Computed values

1. trigonal ThK₂I₆ (P3̄1m): r²SCAN+rVV10 EFG V_zz (K) 0.41 ×10²¹ V/m², EFG asymmetry (K) 0.00, absolute value of eQV_zz/h at the potassium nucleus 0.605 MHz, maximum potassium nuclear quadrupole resonance (NQR) frequency 0.302 MHz, EFG V_zz (Th) -0.90 ×10²¹ V/m², EFG asymmetry (Th) 0.00
2. zincblende SiGe, biaxially strained by -1.2% in the (110) plane: GGA-PBEsol strain energy per atom 3.738 meV per atom, ⟨σ_∥⟩ (tension positive) -2.300 GPa
3. orthorhombic ScCuSrTeSe₂ (Cmcm): r²SCAN+rVV10 (remark: elastically unstable) C11 123 GPa, C12 34.4 GPa, C13 17.7 GPa, C22 72.0 GPa, C23 22.7 GPa, C33 95.9 GPa
4. orthorhombic SnMgCaS₄ (Pnma): HSE calculated band gap E_g 3.39 eV
5. monoclinic CuSbAsO₆ (C2/c): r²SCAN atomic volume 10.8 Å^3/atom
6. monoclinic PbBOF₃ (P2₁/c): r²SCAN+rVV10 EFG V_zz (O) 8.73 ×10²¹ V/m², EFG asymmetry (O) 0.87, absolute value of eQV_zz/h at the oxygen nucleus 5.40 MHz, maximum oxygen nuclear quadrupole resonance (NQR) frequency 1.46 MHz
7. V3PtN (C2/m), (100) surface, 17.6 Å film: rev-vdW-DF2 electronic DOS in a window of about ±0.2 eV centered on the Fermi energy 0.878 states/eV per atom
8. CoPd2Ni5 (Cmmm): PET-OMat-S (machine-learned potential) atomic volume 12.0 Å^3/atom